[r²SCAN with HSE06 band edges] GeS₂ (I4̄2d), cobalt substituting for germanium (CoGe): transition level ε(2-/3-) measured from the VBM = 3.39 eV, transition level ε(2-/3-) measured down from the CBM = 0.31 eV
[rVV10] C2P2O6S2 (C2/c), at 6 GPa: hole effective mass mh* harmonically averaged over directions = 0.852 m0
[r2SCAN meta-GGA] NiMn2O6 (P-31m), (0001) surface, ending in half a plane of Ni over 3 O: surface energy = 0.99 J/m2
[r2SCAN meta-GGA] ScRuSn(103) surface (I4/mmm), top layer half a plane of Ru, then Sc: surface energy = 1.58 J/m2
[r²SCAN+U] RbCuF₃ (I4/mcm): net spin moment = 0.00 Bohr magnetons per atom
[r²SCAN+U] Co3AsO8 (C2/m), (20-1) surface, ending in half a plane of Co over 4 O: surface energy = 1.33 J/m2
[r2SCAN meta-GGA] V₄Cr (R3̄m): net spin moment = 0.28 Bohr magnetons per atom
[r2SCAN meta-GGA] KCo₂In₉ (P6/mmm): N(EF) = 0.23 per eV per atom
[HSE06 + spin-orbit coupling] Al₀.₂₅In₀.₇₅P/GaP₀.₁₂₅As₀.₈₇₅ on GaAs(001): CBO (second layer relative to the first layer) = -0.136 eV, VBO (first layer relative to the second layer) = -0.466 eV, computed band gap of the first layer = 2.002 eV, computed band gap of the second layer = 1.401 eV
[r2SCAN meta-GGA] LaAgZnAl (F4̄3m): wavelength of the reflectance dip = 420 nm, reflectance R(λ_dip) = 48 %
[r²SCAN + spin-orbit coupling] YCuO₃ (Pbcm), electrons in the conduction band (remark: The undoped crystal's own electrons and holes change the coefficient by 10 μV/K or more up to 10¹⁸ per cm³ at 900 K, and the second set's often at heavier doping and lower temperature too. Those values hang on the gap, and on giving electrons and holes the same relaxation time. r2SCAN usually makes a gap too narrow): (PF/τ)_max (300 K) = 25 ×10¹⁰ W/(m K² s), (PF/τ)_max (600 K) = 47 ×10¹⁰ W/(m K² s), (PF/τ)_max (900 K) = 55 ×10¹⁰ W/(m K² s)
[r²SCAN+rVV10] Ba₄SbP₂ (I4̄2d): total spin mag. moment incl. SO coupling = 0.00 μB per formula unit
[r2SCAN meta-GGA] V3Ru4Si (R-3m): 400–700 nm absorption cross section per volume of a sphere in water in the small-particle limit = 6.8 μm²/μm³, 700–1350 nm absorption cross section per volume of a sphere in water in the small-particle limit = 2.4 μm²/μm³
[r2SCAN meta-GGA] Mn₃CoP₂ (Pmc2₁): largest on-site spin moment (sphere-integrated) = 3.48 μ_B, stabilization energy of the best altermagnetic state over the best competing magnetic state = -44 meV per magnetic atom
[r2SCAN meta-GGA] ScMn₃Si₂ (P6/mmm): volume per atom = 14.7 Å³/atom
[r²SCAN with HSE06 band edges] Li₂Ti₆O₁₃ (C2/m), titanium on the lithium site (TiLi): no. of unpaired e⁻ (charge +3) = 0.00, no. of unpaired e⁻ (charge +2) = 1
[r2SCAN meta-GGA] hexagonal Ni₂P, Cu at infinite dilution (remark: it replaces P; with a chemical potential of -0.6 eV for the replaced atom): solution energy referenced to the solute's elemental chemical potential = 0.29 eV
[sX-LDA] HfZr₂STe₅ (Cm): computed band gap = 0.00 eV
[r²SCAN+rVV10] Y₄ZnTe₃ (R3̄m): shear modulus = 30 GPa, Young modulus = 78 GPa
[r2SCAN meta-GGA] Ti2Re (P-3m1), (01-11) surface: E_vac − EF = 4.52 eV
[r²SCAN+rVV10] Ag₂Al₂Te₃Se (C2): theoretical density = 5.30 g cm⁻³, decomposition energy (negative if stable) = 15 meV per atom, cohesive energy = 3.47 eV/atom
[r2SCAN meta-GGA] Ga₃Al₅As₄Sb₄ (R3m): lattice constant a = 4.190 Å, c lattice constant = 82.14 Å, theoretical density = 4.510 g cm⁻³, mean nearest-neighbour distance = 2.526 Å
[r2SCAN meta-GGA] BaRh₂Si₂ (I4/mmm): unscreened plasma frequency = 3.35 eV, √⟨v_F²⟩ = 6.29 ×10⁵ m/s, ρλ = 28.7 ×10⁻¹⁶ Ω m², minimum plasma frequency = 2.96 eV, Drude plasma energy (maximum over directions) = 4.03 eV, best-axis ρλ = 22.9 ×10⁻¹⁶ Ω m²
[r2SCAN meta-GGA] Zr2Pd9Cu (P4/mmm), Ti substituting for Zr, 1 in 4: density of states N(E) averaged over approximately EF ± 0.4 eV = 0.612 states/eV per atom
[r2SCAN meta-GGA] RbSr₄(BO₃)₃ (Ama2), at 600 K: median heat-carrier MFP = 8.8 nm, κ-weighted median phonon speed = 2.7 km/s, κ-weighted median phonon relaxation time = 2.9 ps
[r2SCAN meta-GGA] stannite CuZn₂InSe₄: k²_max (thickness-shear mode) = 0.1 %, largest effective e31 of a substrate-clamped film = 0.09 C m⁻², largest energy harvesting figure of merit e31,f²/ε = 0.1 GPa
[PBEsol, with HSE06's band energies] AgMg₂InTe₄ (I4̄2m), carriers: holes: acoustic scattering fraction of the p-type resistivity ρac/ρ (nearest 5%) = 10 %, valence-band DOS mass m*_DOS based on HSE06 band energies = 1.02 m0
[r²SCAN+rVV10] SrPd3Au2 (P6/mmm), Ba substituting for Sr, 1 in 6: density of states N(E) averaged over approximately EF ± 0.4 eV = 0.531 states/eV per atom
[TPSS] Ag, -1% uniaxial strain along [110]: density of states N(E) averaged over approximately EF ± 0.2 eV = 0.267 states/eV per atom, mean magnitude of the group velocity on the Fermi surface = 14.13 10⁵ m/s, unscreened plasma energy averaged over polarisation directions = 9.127 eV, ρ0λ averaged over transport directions = 8.498 10⁻¹⁶ Ω m² [lab value: unstrained Ag (Fm-3m): plasma energy = 9.2 eV (Drude plasma energy)]
[r²SCAN with the gap of HSE06, with independent particles] alpha-Al₂O₃: max. principal optical refractive index extrapolated to zero photon energy = 1.71, WDD single-effective-oscillator energy Eo = 15.1 eV
[r2SCAN meta-GGA] Tb₂Co₃Ge₅ (Ibam): first-neighbor distance r(Co–Ge) = 2.28 Å, first-neighbor distance r(Tb–Ge) = 2.86 Å
[HSE06 hybrid DFT] TlCu(SeO4)2 (R-3): computed band gap = 1.51 eV